Simulation summary

| crystal | space group | functional | result |
|---|---|---|---|
| tetragonal Mg4PdCu3 | P4/mmm | HSE06 | volume of the unit cell 126.6 Å³; number of formula units Z 1; volume per atom 15.83 Å³ |
| monoclinic BaSrSi4 | P2/m | WC | unit-cell volume 143.8 Å³; number of atoms in the cell 6 |
| LiYbW2O8 | P2/c | r²SCAN | unit-cell volume (24 atoms) 286.6 Å³ |
| Sr3Sn2O7 | Cmcm | HSE06 | unit-cell volume (48 atoms) 678.2 Å³ |
| hexagonal ScIrIn | P-62m | r²SCAN | conventional cell volume (9 atoms) 167.4 Å³ |
| Rb2BaOsO6 | R-3 | r²SCAN | unit cell volume (hexagonal axes) 528.6 Å³; number of formula units Z 3 |
| rhombohedral GeIn2S2Te2 | R3m | LDA | cell volume (hexagonal axes, 21 atoms) 513.1 Å³ |
| monoclinic BaGa2Si2O8 | C2/c | revPBE | unit cell volume (Z = 8) 1627 Å³ |